DFT results

- WCo2 (space group Fd-3m), spins alternating (001) planes: r2SCAN (remark: doubtful: it includes the strain energy of another functional's geometry) total energy with respect to the ferromagnetically initialised solution 93.40 meV per Co atom